## Cs2Co3FeTe4 (P1)
r2SCAN results
total magnetic moment: 0.00 μB/formula unit

## Cs7Fe8Ge15O44(AsO4) (P1)
r2SCAN+U results
net magnetic moment: 0.00 μB per formula unit

## CoPd (P4/mmm)
LDA results
remark: not the ground state
total magnetic moment: 0.00 μB/formula unit

## GaO(OH) (P2_12_12_1)
r2SCAN results
total magnetic moment: 0.00 μB per formula unit

## BaPb14Ti16SnO48 (P4mm)
r2SCAN results
magnetic moment: 0.00 μB per formula unit

## NiAlO2 (R-3m)
r2SCAN+U results
remark: the magnetic order is undecided
total magnetic moment per formula unit: 1.0 μB

## Rb3Sb2Br9 (P-3m1)
PBE results
total magnetic moment: 0.00 μB/formula unit

## Ti3Ru4Sb2 (R3m)
r2SCAN results
net moment per formula unit: 0.00 μB

## GaAsO4 (C222_1)
r2SCAN+rVV10 results
magnetic moment: 0.00 μB/formula unit

## Cs3RbFeO3 (P-1)
PBE+U results
remark: another spin order may be lower
total magnetic moment per formula unit: 4.0 μB

## InGa3N4 (Cmc2_1)
r2SCAN results
total magnetic moment: 0.00 μB/formula unit

## La3Ga2CrO9 (P-3m1)
r2SCAN+U results
total magnetic moment: 0.00 μB per formula unit

## Li3Zn2H5(BH4)2 (C2)
PBE results
total spin moment: 0.00 μB per formula unit

## CoRhPt (C2/m)
r2SCAN results
net magnetic moment: 3.44 μB per formula unit

## CaInAl3Si5O16 (P-1)
r2SCAN+rVV10 results
magnetic moment: 0.00 μB/formula unit

## TiV2O6 (C2/m)
r2SCAN+U results
net magnetic moment: 0.00 μB per formula unit